Calculated properties

Crystal	Symmetry	Method	Remark	Result
WO3	P21/c	r²SCAN	-	cell volume (Z = 4) 212.5 Å³
In5NP2As2	R3m	GGA-PBE	-	cell volume (hexagonal axes, Z = 3) 764.8 Å³
trigonal As2 O6 Pb1	P-31m	GGA-PBE	-	cell volume (9 atoms) 119.2 Å³
trigonal Al1 Zr1	P-3m1	GGA-PBEsol	-	cell volume (Z = 2) 79.44 Å³
hexagonal Ni3 Pd1	P6_3/mmc	r²SCAN	-	cell volume (Z = 2) 94.16 Å³; volume per atom 11.77 Å³
monoclinic Ag2 O2 Pb1	C2/c	revPBE	-	cell volume (20 atoms) 396.0 Å³; volume per atom 19.80 Å³
CsCl-type YRh	-	DFT-LDA	-	cell volume (Z = 1) 37.68 Å³; volume per atom 18.84 Å³
LaPdBi2	P4/nmm	PET-OMat-S (machine-learned potential)	-	cell volume 221.7 Å³; number of formula units Z 2; volume per atom 27.71 Å³
tetragonal Co3 Fe3 Mn1 Pt1	P4mm	HSE	not the ground state; doubtful	cell volume (8 atoms) 105.4 Å³
cubic O4 Si1 Zr1	F-43m	GGA-PBE	-	cell volume (24 atoms) 570.4 Å³
hexagonal Cu1 Si1 Y1	P6_3/mmc	GGA-PBEsol	-	cell volume (6 atoms) 108.1 Å³
rhombohedral Br1 N1 Zr1	R-3m	DFT-LDA	-	cell volume (hexagonal axes, Z = 6) 321.8 Å³
cubic Al1 Cs2 H6 Li1	Fm-3m	GGA-PBEsol	-	cell volume (Z = 4) 573.3 Å³
BaSrPtZn	R3m	rev-vdW-DF2	-	cell volume (hexagonal axes, 12 atoms) 411.0 Å³
rhombohedral Ga1 N2 Sc1	R-3m	GGA-PBE	-	cell volume (hexagonal axes) 254.9 Å³; number of formula units Z 6
rhombohedral C1 Hf1 O1 Sr1	R3m	GGA-PBEsol	-	cell volume (hexagonal axes, 12 atoms) 175.2 Å³
Ba2Zn4InSn3	P-4m2	r²SCAN	-	cell volume 254.1 Å³; number of formula units Z 1; volume per atom 25.41 Å³
orthorhombic Cs1 F6 Hg1 Y1	Imma	r²SCAN	-	cell volume (Z = 4) 777.6 Å³; volume per atom 21.60 Å³
CdZn2S3	R3m	Stillinger-Weber (force field)	-	cell volume (hexagonal axes, 18 atoms) 384.4 Å³; volume per atom 21.35 Å³
NiPd5Ge2Si	Pm	GGA-PBE	-	cell volume (9 atoms) 133.2 Å³
tetragonal Br6 Cs1 Pb2 Rb1	P4/mmm	PET-MAD-S 1.6 (machine-learned potential)	-	cell volume (10 atoms) 416.1 Å³
monoclinic Ba3 Fe1 N4 Ti1	P2_1/m	r²SCAN	-	cell volume 364.0 Å³; number of atoms in the cell 18
Ga4SbAs3	P3m1	GGA-PBE	-	cell volume 203.6 Å³; number of atoms in the cell 8
monoclinic Cu1 Pt5	Pm	GGA-PBEsol	-	cell volume (Z = 1) 87.43 Å³
cubic LaCoO3	-	MACE-MPA-0 (machine-learned potential)	-	cell volume 58.50 Å³; number of atoms in the cell 5
cubic P1 Rh1 S1	P2_13	PET-OMAD-S+D3(BJ) (machine-learned potential)	-	cell volume 172.2 Å³; number of atoms in the cell 12
triclinic Ga2 Hg1 S1 Se3	P1	HSE	-	cell volume 178.5 Å³; number of atoms in the cell 7; volume per atom 25.50 Å³
CsAc(SO4)2	P21/m	r²SCAN	-	cell volume (24 atoms) 396.7 Å³
SrCaMg2Zn2Ge4	C222	PET-OMAD-S (machine-learned potential)	-	cell volume 413.2 Å³; number of formula units Z 2
monoclinic Fe1 Mo1 O6 Sr2	C2/m	r2SCAN+U	-	cell volume (20 atoms) 246.2 Å³
cubic perovskite KBiO3	-	GGA-PBE	-	cell volume (5 atoms) 78.23 Å³
tetragonal Hf3 Ir2 Ru4 Sc3	P4/mmm	r2SCAN+rVV10	-	cell volume (12 atoms) 198.1 Å³